DFT results

Compound	Symmetry	Method	Result
ScFe3Co8Ga4	R-3m, rhombohedral	r2SCAN	hull distance 35 meV per atom; cohesion energy 4.45 eV atom⁻¹; density of states at the Fermi level 0.42 per eV per atom; Sommerfeld constant without mass enhancement 15.8 mJ/(mol K²); mass density 8.46 g cm⁻³
CrW2	C2/m, monoclinic	PBEsol+DMFT	γ_el 4.551 mJ/(mol K²)
CoGa2	P4/mmm, tetragonal	PBEsol+DMFT	γ_el 4.770 mJ/(mol K²)
ZrCr6Ge6	P6/mmm, hexagonal	PBEsol+DMFT	γ_el 34.14 mJ/(mol K²)